Simulation summary

With r²SCAN+rVV10, we obtain for NbBr<sub>2</sub>F<sub>2</sub> in Immm, No. 71 a convex hull distance ΔE<sub>hull</sub> of 0.0 meV atom⁻¹, a cohesive energy of 4.49 eV per atom and a theoretical density of 4.54 g cm⁻³. With DFT-r2SCAN, we obtain for LiPuO<sub>4</sub> in P2<sub>1</sub>/c, No. 14 a convex hull distance ΔE<sub>hull</sub> of 21 meV atom⁻¹, a cohesive energy of 5.06 eV per atom, a theoretical density of 6.75 g cm⁻³ and a SOC-corrected formation energy of -2.446 eV per atom. Calculations on MnInCrO<sub>4</sub> in Imma, No. 74 with r²SCAN+U yield a convex hull distance ΔE<sub>hull</sub> of 36 meV atom⁻¹ and a theoretical density of 5.66 g cm⁻³. With DFT-r2SCAN, we obtain for AgCrSe<sub>2</sub> in R3m, No. 160 a convex hull distance ΔE<sub>hull</sub> of 44 meV atom⁻¹, a cohesive energy of 3.39 eV per atom and a theoretical density of 6.59 g cm⁻³. Calculations on CuInAl<sub>4</sub>S<sub>8</sub> in R3m, No. 160 with DFT-r2SCAN yield a convex hull distance ΔE<sub>hull</sub> of 29 meV atom⁻¹, a cohesive energy of 4.22 eV per atom and a theoretical density of 3.48 g cm⁻³. With r²SCAN+U+rVV10, we obtain for KLiFeCl<sub>5</sub> in C2/c, No. 15 a convex hull distance ΔE<sub>hull</sub> of 51 meV atom⁻¹ and a theoretical density of 2.25 g cm⁻³. Calculations on Y(NO<sub>3</sub>)<sub>3</sub> in P2<sub>1</sub>/c, No. 14 with r²SCAN+rVV10 yield a convex hull distance ΔE<sub>hull</sub> of 0.0 meV atom⁻¹, a cohesive energy of 4.50 eV per atom and a theoretical density of 2.88 g cm⁻³. Calculations on C<sub>15</sub>H<sub>18</sub>N<sub>4</sub>O<sub>2</sub> in P-1, No. 2 with r²SCAN+rVV10 yield a convex hull distance ΔE<sub>hull</sub> of 174 meV atom⁻¹, a cohesive energy of 4.84 eV per atom and a theoretical density of 1.40 g cm⁻³. With r²SCAN+rVV10, we obtain for C10H16N2O4 in P21 a convex hull distance ΔE<sub>hull</sub> of 271 meV atom⁻¹, a cohesive energy of 4.48 eV per atom and a theoretical density of 1.35 g cm⁻³. With DFT-r2SCAN, we obtain for Nb<sub>2</sub>Co<sub>2</sub>GaBi in I-42d, No. 122 a convex hull distance ΔE<sub>hull</sub> of 74 meV atom⁻¹, a cohesive energy of 4.75 eV per atom, a theoretical density of 9.52 g cm⁻³ and a SOC-corrected formation energy of -0.153 eV per atom. With r²SCAN+rVV10, we obtain for Pr(NH<sub>2</sub>SO<sub>3</sub>)<sub>3</sub>·2H<sub>2</sub>O in P-1, No. 2 (remark: 4f levels left out) a convex hull distance ΔE<sub>hull</sub> of 81 meV atom⁻¹ and a theoretical density of 2.73 g cm⁻³. Calculations on AgIn(SeO<sub>3</sub>)<sub>2</sub> in Pnma, No. 62 with DFT-r2SCAN yield a convex hull distance ΔE<sub>hull</sub> of 0.0 meV atom⁻¹, a cohesive energy of 3.75 eV per atom and a theoretical density of 5.43 g cm⁻³. With r²SCAN+rVV10, we obtain for YIn<sub>3</sub>Cl<sub>6</sub> in P2<sub>1</sub>/c, No. 14 a convex hull distance ΔE<sub>hull</sub> of 35 meV atom⁻¹, a cohesive energy of 3.68 eV per atom and a theoretical density of 3.60 g cm⁻³. Calculations on Ba<sub>6</sub>Mn<sub>5</sub>O<sub>15</sub> in R32, No. 155 with r²SCAN+U yield a convex hull distance ΔE<sub>hull</sub> of 1 meV atom⁻¹ and a theoretical density of 5.90 g cm⁻³. With r²SCAN+rVV10, we obtain for TlAuI<sub>3</sub> in C2/m, No. 12 a convex hull distance ΔE<sub>hull</sub> of 13 meV atom⁻¹, a cohesive energy of 2.43 eV per atom, a theoretical density of 6.90 g cm⁻³ and a SOC-corrected formation energy of -0.281 eV per atom. Calculations on KNaPdCl<sub>6</sub> in P312, No. 149 with r²SCAN+rVV10 yield a convex hull distance ΔE<sub>hull</sub> of 78 meV atom⁻¹, a cohesive energy of 2.91 eV per atom and a theoretical density of 2.54 g cm⁻³. With r²SCAN+rVV10, we obtain for CsHgAl2Cl8 in R-3 a convex hull distance ΔE<sub>hull</sub> of 81 meV atom⁻¹, a cohesive energy of 3.36 eV per atom, a theoretical density of 3.24 g cm⁻³ and a SOC-corrected formation energy of -1.726 eV per atom. Calculations on InHfF<sub>5</sub> in Immm, No. 71 with r²SCAN+rVV10 yield a convex hull distance ΔE<sub>hull</sub> of 176 meV atom⁻¹, a cohesive energy of 5.28 eV per atom, a theoretical density of 5.62 g cm⁻³ and a SOC-corrected formation energy of -3.307 eV per atom. With r²SCAN+rVV10, we obtain for CsZnO in Immm, No. 71 a convex hull distance ΔE<sub>hull</sub> of 33 meV atom⁻¹, a cohesive energy of 2.99 eV per atom and a theoretical density of 4.41 g cm⁻³. Calculations on Li<sub>2</sub>CeCuCl<sub>8</sub> in P-1, No. 2 with r²SCAN+rVV10 yield a convex hull distance ΔE<sub>hull</sub> of 64 meV atom⁻¹, a cohesive energy of 3.65 eV per atom and a theoretical density of 3.04 g cm⁻³. Calculations on RaYAgTe<sub>3</sub> in Cmcm, No. 63 with r²SCAN+rVV10 yield a convex hull distance ΔE<sub>hull</sub> of 0.0 meV atom⁻¹, a cohesive energy of 4.25 eV per atom, a theoretical density of 6.74 g cm⁻³ and a SOC-corrected formation energy of -1.457 eV per atom. With DFT-r2SCAN, we obtain for Cu<sub>5</sub>ZnO<sub>8</sub> in F-43m, No. 216 a convex hull distance ΔE<sub>hull</sub> of 21 meV atom⁻¹, a cohesive energy of 3.90 eV per atom and a theoretical density of 6.06 g cm⁻³. With DFT-r2SCAN, we obtain for KLuBeF6 in P21/m a convex hull distance ΔE<sub>hull</sub> of 0.0 meV atom⁻¹, a cohesive energy of 5.44 eV per atom and a theoretical density of 4.90 g cm⁻³. With r²SCAN+U+rVV10, we obtain for RbVCl<sub>5</sub> in Imm2, No. 44 a convex hull distance ΔE<sub>hull</sub> of 125 meV atom⁻¹ and a theoretical density of 2.22 g cm⁻³.